Computed values

La₄Sc₄SeS (C2/m, #12) | DFT-PBEsol | lowest zone-centre optic mode frequency (negative when imaginary): 15.90 1/cm